crystal & symmetry & case & theory & remark & result \\
\hline
indium tantalum oxide (In2Ta4O11) & #167 & - & r2SCAN & - & mass density 8.75 g/cm³; E_hull (compound itself excluded from the hull) 50 meV/atom; cohesive energy of the solid 6.68 eV per atom \\
(1 1 0) full-Heusler Ba2AuSb surface & - & 8.6 Å thin film & r2SCAN+D3(BJ) & - & surface ionisation energy 3.17 eV \\
Nb5Mo3 & P4/mmm & at 3 GPa & PBEsol & - & lowest zone-centre optic mode frequency (negative when imaginary) 59.89 1/cm \\
cesium rubidium cadmium chloride (Cs3RbCd2Cl8) & #164 & - & r2SCAN+rVV10 shifted to the HSE06 gap & - & refractive index in the long-wavelength limit 1.61; electronic contribution to the dielectric constant 2.60; RI at 589 nm 1.63; birefringence Δn at long wavelengths 0.048; birefringence value (Δn) at λ = 589 nm 0.052; Abbe number 42 \\
melt-quenched amorphous (SnO2)0.765(Al2O3)0.235 & - & - & r2SCAN+rVV10 & a learned potential made the glass; this method failed its lab check; its conductivities tend to be low & thermal conductivity (Allen-Feldman, 100 K) 0.416 W/(m K); thermal conductivity (Allen-Feldman, 150 K) 0.588 W/(m K); thermal conductivity (Allen-Feldman, 200 K) 0.715 W/(m K); thermal conductivity (Allen-Feldman, 250 K) 0.808 W/(m K); thermal conductivity (Allen-Feldman, 400 K) 0.959 W/(m K); thermal conductivity (Allen-Feldman, 500 K) 1.01 W/(m K) \\
strontium vanadium oxide (SrVO3) & #140 & - & HSE06 & - & electronic contribution to the dielectric constant 5.85; n 2.42; linear birefringence 0.087; sub-bandgap reflectance 0.172; electronic polarisability 8.48 Å³ per formula unit \\
Ba2Mo2PO5 & #123 & - & r2SCAN & - & atomic volume 14.7 Å³ per atom \\
CsKCd2As2 & P-3m1 & - & r2SCANh & - & theoretical minimum vertical band gap 0.646 eV \\
NaIn(IO3)4 & #14 & - & r2SCAN+rVV10 & - & elastic constant C46 -0.4 GPa \\
K2Cu(CO3)(PO4) & P-1 & - & r2SCAN & - & atomic volume 15.1 Å³ per atom \\
cesium promethium fluoride (CsPm3F10) & #225 & - & r2SCAN & 4f levels left out & theoretical band gap 7.63 eV \\
Li8Bi2Po & Immm & - & r2SCAN shifted to the HSE06 gap+SOC & - & theoretical excess of the optical onset over the energy gap 0.33 eV; absorption threshold for vertical transitions at α = 10 μm⁻¹ 2.16 eV; α at 589 nm (direct transitions only) 8.2 per μm; theoretical maximum power conversion efficiency of a 0.5 μm thick solar cell from direct absorption 15.2 % \\
Ta2CoNiIr2Zn2 & #115 & - & r2SCAN & - & Ta 5d PDOS per atom integrated over occupied states 4.1; occupied Ta 5d band center relative to the Fermi level -3.52 eV; Co 3d PDOS per atom integrated over occupied states 7.8; occupied Co 3d band center relative to the Fermi level -2.56 eV; Ni 3d PDOS per atom integrated over occupied states 8.9; occupied Ni 3d band center relative to the Fermi level -2.20 eV \\
half-Heusler LuNiBi & - & - & PBEsol & - & aggregate compressional wave velocity V_P 3.814 km s⁻¹; transverse sound velocity v_t of the polycrystalline aggregate 2.197 km s⁻¹; elastic Debye temperature θ_D 263.5 K \\
C6H15BrN3NaO3 & P31c & - & r2SCAN+SOC & - & valence-band spin splitting 3 meV; SOC-induced conduction-band spin splitting 0.00 meV \\
K3BrF6 & #14 & - & r2SCAN shifted to the HSE06 gap & - & n (λ = 589 nm, E at 44° to a) 1.38; real part of the refractive index for E ∥ b at 589 nm 1.58; n at 589 nm along the indicatrix axis 24° from the crystallographic c axis 1.59 \\
strontium yttrium zirconium oxide (Sr2YZrO6) & #14 & - & r2SCAN & - & atomic volume 14.8 Å³ per atom \\
GaSb/In0.625Al0.375As0.875Sb0.125 on GaSb(001) & - & - & HSE06+SOC & - & CBM of In0.625Al0.375As0.875Sb0.125 relative to GaSb -0.472 eV; VBM of GaSb relative to In0.625Al0.375As0.875Sb0.125 0.562 eV; theoretical band gap of GaSb 0.589 eV; theoretical band gap of In0.625Al0.375As0.875Sb0.125 0.679 eV \\
C9H16N2O3 & #2 & - & r2SCAN+rVV10 & - & average net Bader charge per C atom 0.52 e; average net Bader charge per H atom 0.12 e; average net Bader charge per O atom -1.29 e; average net Bader charge per N atom -1.34 e \\
tungsten molybdenum sulfide (WMo3S8) & #187 & - & r2SCAN+rVV10 & - & maximum phonon frequency 473 1/cm; average phonon frequency ⟨ω⟩ 293 1/cm; Debye temperature θ_D from the average phonon frequency 563 K; largest gap in the phonon spectrum 44 1/cm; zero-point energy 54.6 meV/atom; specific heat at constant volume at 298 K 0.343 J/g·K \\
C7H8ClNO6 & P-1 & - & r2SCAN+rVV10 & - & electron DOS mass m_de 3.6 m_e; conduction band effective density of states N_c at 300 K 1.7e+20 cm^-3; spacing of the two lowest CBs 0.01 eV; m_h 7.0 m_e; m_h* (DOS) 6.6 m_e; effective DOS N_v (T = 300 K) 4.3e+20 cm^-3 \\
Y3Ir3Zn & Cmcm & - & r2SCAN & - & elastic constant C44 50.5 GPa; elastic constant C55 27.2 GPa; elastic constant C66 47.0 GPa \\
KPO2F2 & #62 & - & r2SCAN & - & dimensionless Fröhlich coupling strength for electrons 5.23; electron polaron stabilization energy 171 meV; electron polaron mass 2.5 m_e; average LO phonon energy 30 meV \\
strontium iridium gallium silicide (SrIr2GaSi) & #129 & - & r2SCAN & - & mean interband ε″ (800–2500 nm) 33 \\
rock-salt LuTe & - & - & r2SCAN+rVV10 & - & polarization-dependent reflectance difference (633 nm) 0 points \\
F-43m GaP(100) on Pa-3 SrN2O6(100) & - & - & r2SCAN+rVV10 & - & interface separation energy 0.32 J/m²; shortest distance across the interface 2.24 Å; interfacial dipole energy -0.18 eV \\
barium silver fluoride (BaAg7F12) & #204 & - & r2SCAN & - & principal component of the electric field gradient at the barium site 0.00 ×10²¹ V/m²; principal component of the electric field gradient at the fluorine site 6.60 ×10²¹ V/m²; fluorine electric field gradient (EFG) asymmetry parameter 0.97 \\
Y-Ni-Cu compound Y2Ni2Cu & #15 & - & r2SCAN & - & atomic volume 17.8 Å³ per atom \\
Pd-Pt-Zn-Cd compound Pd6Pt2ZnCd3 & #107 & - & HSEsol & - & density of electronic states g(E) within roughly 0.4 eV on either side of the Fermi level 0.429 states/eV per atom \\
Sr-Ir-Bi compound Sr6IrBi2 & #189 & - & r2SCAN+rVV10 & - & atomic volume 35.3 Å³ per atom \\
pyrochlore In2Ir2O7 & - & - & r2SCAN & - & In 5s PDOS per atom integrated over occupied states 0.6; occupied In 5s band center relative to the Fermi level -5.80 eV; In 5p PDOS per atom integrated over occupied states 0.7; occupied In 5p band center relative to the Fermi level -4.91 eV; Ir 5d PDOS per atom integrated over occupied states 6.6; occupied Ir 5d band center relative to the Fermi level -3.34 eV \\
Cr-Zn compound CrZn3 & #139 & antiferromagnetic order between adjacent (110) planes & PBEsol & - & density of electronic states g(E) within roughly 0.4 eV on either side of the Fermi level 0.576 states/eV per atom; largest single-site spin moment (m_max) 2.638 μB; energy difference ΔE relative to the ferromagnetically initialised solution 14.57 meV per Cr atom \\